{"compound": "CsFeSnS3", "space_group": "Cmcm", "method": "r2SCAN+rVV10", "unit cell volume [Å³]": 660.7, "number of atoms in the cell": 24}
{"compound": "PN2Cl5", "space_group": "P1", "method": "HSE06+D3(BJ)", "unit cell volume (8 atoms) [Å³]": 217.1}
{"compound": "W9Re2N18", "space_group": "P-62m", "method": "DFT-r2SCAN", "unit cell volume [Å³]": 300.4, "number of formula units Z": 1, "volume per atom [Å³]": 10.36}
{"compound": "ScGaO3", "space_group": "Pmn21", "method": "DFT-r2SCAN", "unit cell volume [Å³]": 221.9, "number of atoms in the cell": 20, "volume per atom [Å³]": 11.09}
{"compound": "TiVCN", "space_group": "P4/mmm", "method": "DFT-r2SCAN", "unit cell volume [Å³]": 37.06, "number of formula units Z": 1}
{"compound": "Zr2PtPdAlGa", "space_group": "Amm2", "method": "DFT-r2SCAN", "unit cell volume (Z = 2) [Å³]": 206.0}
{"compound": "Sc2HfIr3", "space_group": "P4/mmm", "method": "PET-OMAD-S (machine-learned potential)", "unit cell volume [Å³]": 99.62, "number of atoms in the cell": 6}
{"compound": "In4TeSeS2", "space_group": "P3m1", "method": "DFT (LDA)", "unit cell volume [Å³]": 218.7, "number of atoms in the cell": 8}
{"compound": "RbPaPo3", "space_group": "P63/mmc", "method": "r2SCAN+rVV10", "unit cell volume [Å³]": 432.4, "number of formula units Z": 2, "volume per atom [Å³]": 43.24}
{"compound": "VS", "space_group": "F-43m", "method": "SevenNet-0 (machine-learned potential)", "unit cell volume (Z = 4) [Å³]": 149.1}
{"compound": "CsSbO3", "space_group": "R-3", "method": "vdW-DF3-opt2", "unit cell volume (hexagonal axes, 30 atoms) [Å³]": 562.5, "volume per atom [Å³]": 18.75}
{"compound": "Y5PtZn4", "space_group": "P4/mmm", "method": "PET-OMAD-S (machine-learned potential)", "unit cell volume [Å³]": 215.4, "number of formula units Z": 1}
{"compound": "PdCd2Ga", "space_group": "Fmmm", "method": "HISS", "unit cell volume (Z = 8) [Å³]": 577.5}
{"compound": "Ba2Ga3Si", "space_group": "Amm2", "method": "DFT-HSE06", "unit cell volume [Å³]": 336.0, "number of atoms in the cell": 12, "volume per atom [Å³]": 28.00}
{"compound": "BaMg9Ag3", "space_group": "C2/m", "method": "DFT-r2SCAN", "unit cell volume (Z = 2) [Å³]": 594.9}
{"compound": "Ge2SiC", "space_group": "P3m1", "method": "DFT (LDA)", "unit cell volume [Å³]": 64.11, "number of formula units Z": 1}